{"formula": "Lu₂CuSe₃Cl", "sg": "#156", "xc": "r2SCAN+rVV10", "ρ_calc [g cm⁻³]": 6.81, "E_hull (compound itself excluded from the hull) [meV/atom]": 77, "cohesive energy of the solid [eV per atom]": 4.95}
{"formula": "Tl₃Ag₂CuTe₃", "sg": "#189", "xc": "r2SCAN+rVV10", "ρ_calc [g cm⁻³]": 8.12, "cohesive energy of the solid [eV per atom]": 2.97, "total density of states (TDOS) at E_F [per eV per atom]": 0.055}
{"formula": "CsMoO2F3", "sg": "Imma", "observed": "CsMoO2F3 (phase not stated): density = 4.19 g/cm³ (powder, direct density measurement)", "xc": "PBE", "ρ_calc [g cm⁻³]": 3.81, "E_hull (compound itself excluded from the hull) [meV/atom]": -86, "cohesive energy of the solid [eV per atom]": 4.92}
{"formula": "ordered Mg₀.₅Zn₀.₅PtSn", "sg": "#122", "xc": "r2SCAN+rVV10", "ρ_calc [g cm⁻³]": 9.96, "E_hull (compound itself excluded from the hull) [meV/atom]": 15, "cohesive energy of the solid [eV per atom]": 4.38, "total density of states (TDOS) at E_F [per eV per atom]": 0.37}
{"formula": "YHSe", "sg": "#194", "xc": "r²SCAN", "ρ_calc [g cm⁻³]": 5.59, "E_hull (compound itself excluded from the hull) [meV/atom]": 27, "cohesive energy of the solid [eV per atom]": 4.63}
{"formula": "perovskite CdVO₃", "sg": "#62", "xc": "r²SCAN", "ρ_calc [g cm⁻³]": 6.65, "E_hull (compound itself excluded from the hull) [meV/atom]": 44, "cohesive energy of the solid [eV per atom]": 4.94, "total density of states (TDOS) at E_F [per eV per atom]": 0.26}
{"formula": "La₄In₃Te", "sg": "#221", "xc": "r²SCAN", "ρ_calc [g cm⁻³]": 5.98, "cohesive energy of the solid [eV per atom]": 3.87, "total density of states (TDOS) at E_F [per eV per atom]": 1.11}
{"formula": "KNa₂BiF₆", "sg": "#146", "xc": "r2SCAN+rVV10", "ρ_calc [g cm⁻³]": 4.41, "E_hull (compound itself excluded from the hull) [meV/atom]": 36, "cohesive energy of the solid [eV per atom]": 3.97}
{"formula": "FrLaO₂", "sg": "#166", "xc": "r²SCAN", "ρ_calc [g cm⁻³]": 7.46, "E_hull (compound itself excluded from the hull) [meV/atom]": -29}
{"formula": "Li3Co2VO6", "sg": "C2", "xc": "r2SCAN+U", "ρ_calc [g cm⁻³]": 4.43, "E_hull (compound itself excluded from the hull) [meV/atom]": 108}
{"formula": "Mg₂Ni₅CuB", "sg": "#107", "xc": "r²SCAN", "ρ_calc [g cm⁻³]": 6.78, "E_hull (compound itself excluded from the hull) [meV/atom]": 6, "cohesive energy of the solid [eV per atom]": 4.31, "total density of states (TDOS) at E_F [per eV per atom]": 0.13}
{"formula": "Ag₂BaSiSe₄", "sg": "#121", "observed": "density = 5.631 g/cm³ (tetragonal, calculated from X-ray cell)", "xc": "r2SCAN+rVV10", "ρ_calc [g cm⁻³]": 5.63, "E_hull (compound itself excluded from the hull) [meV/atom]": -10, "cohesive energy of the solid [eV per atom]": 3.94}
{"formula": "ZnCo3Fe8O16", "sg": "P1", "xc": "r2SCAN+U", "ρ_calc [g cm⁻³]": 5.26, "E_hull (compound itself excluded from the hull) [meV/atom]": 10}
{"formula": "Ti₂N₂S", "sg": "#164", "xc": "r²SCAN", "ρ_calc [g cm⁻³]": 4.28, "cohesive energy of the solid [eV per atom]": 5.97}
{"formula": "Al₂(HPO₄)(H₂PO₄)(PO₄)", "sg": "#1", "xc": "r²SCAN", "ρ_calc [g cm⁻³]": 1.99, "cohesive energy of the solid [eV per atom]": 5.27}
{"formula": "BaSrBiTaO₆", "sg": "#216", "xc": "r²SCAN", "ρ_calc [g cm⁻³]": 7.54, "E_hull (compound itself excluded from the hull) [meV/atom]": 97, "cohesive energy of the solid [eV per atom]": 5.81}
{"formula": "PbSiF₆", "sg": "#166", "xc": "r2SCAN+rVV10", "ρ_calc [g cm⁻³]": 6.13, "E_hull (compound itself excluded from the hull) [meV/atom]": -75, "cohesive energy of the solid [eV per atom]": 4.86}
{"formula": "Sr₇Co₂O₁₀", "sg": "#71", "xc": "r²SCAN", "ρ_calc [g cm⁻³]": 5.14, "E_hull (compound itself excluded from the hull) [meV/atom]": 38, "cohesive energy of the solid [eV per atom]": 5.19}
{"formula": "TiMoC₂", "sg": "#194", "xc": "r²SCAN", "ρ_calc [g cm⁻³]": 6.91, "cohesive energy of the solid [eV per atom]": 7.01, "total density of states (TDOS) at E_F [per eV per atom]": 0.08}
{"formula": "ZrTi₂B₆", "sg": "#191", "xc": "r²SCAN", "ρ_calc [g cm⁻³]": 5.07, "E_hull (compound itself excluded from the hull) [meV/atom]": 39, "cohesive energy of the solid [eV per atom]": 6.86, "total density of states (TDOS) at E_F [per eV per atom]": 0.11}
{"formula": "RuO(SeO₃)", "sg": "#12", "xc": "r2SCAN+rVV10", "ρ_calc [g cm⁻³]": 5.63, "E_hull (compound itself excluded from the hull) [meV/atom]": 31, "cohesive energy of the solid [eV per atom]": 4.43}
{"formula": "Ta₅WOs₃Cu", "sg": "#160", "xc": "PBE", "ρ_calc [g cm⁻³]": 17.64, "E_hull (compound itself excluded from the hull) [meV/atom]": 72, "cohesive energy of the solid [eV per atom]": 7.99, "total density of states (TDOS) at E_F [per eV per atom]": 0.57}
{"formula": "KTa₃Te₃", "sg": "#11", "xc": "r2SCAN+rVV10", "ρ_calc [g cm⁻³]": 8.24, "E_hull (compound itself excluded from the hull) [meV/atom]": 8, "cohesive energy of the solid [eV per atom]": 5.31, "total density of states (TDOS) at E_F [per eV per atom]": 0.51}
{"formula": "Nb₂AlSb₃", "sg": "#115", "xc": "r²SCAN", "ρ_calc [g cm⁻³]": 7.81, "E_hull (compound itself excluded from the hull) [meV/atom]": 24, "cohesive energy of the solid [eV per atom]": 4.35, "total density of states (TDOS) at E_F [per eV per atom]": 0.19}